Calculated properties

crystal & symmetry & method & remark & result \\
\hline
AgMnTi$_{2}$ & P4/mmm, tetragonal & DFT (r2SCAN) & - & net magnetic moment 0.0 μB per atom \\
ordered Cs$_{1.5}$K$_{0.5}$MnBr$_{4}$ & P$\bar{3}$m1, trigonal & hybrid DFT (HSE06) & - & computed least direct gap 4.85 eV \\
Ba5Te4Se & Immm & r2SCAN and r2SCAN+rVV10 & - & highest polar longitudinal frequency 150 cm-1 \\
HgO$_{6}$Se$_{2}$Sr & R$\bar{3}$, rhombohedral & DFT (r2SCAN) & - & volume 16 Å³ per atom \\
ordered CaIrIn$_{0.5}$Ga$_{1.5}$ & Cm, monoclinic & DFT (r2SCAN) & - & interband ε2 (0.5 eV) 39; interband ε2 (0.75 eV) 27; interband ε2 (1 eV) 28; interband ε2 (1.25 eV) 23; interband ε2 (1.5 eV) 19; interband ε2 (2 eV) 13 \\
CaGaRu & P4/nmm, tetragonal & DFT (r2SCAN) & - & permittivity at 633 nm (ε1) 6.9; permittivity at 633 nm (ε2) 14 \\
NbO$_{4}$V & P2$_{1}$/c, monoclinic & r2SCAN+U & - & shear modulus 84.8 GPa; Young's modulus 222 GPa; Poisson ratio 0.31; density 5.24 g/cm³; hydrostatic bulk modulus 193 GPa; universal anisotropy index 0.30 \\
amorphous germanium-tellurium-selenium (15 at.% Ge, 45 at.% Te and 40 at.% Se) & - & r2SCAN+rVV10 & a learned potential made the glass & density 4.97 g/cm³ \\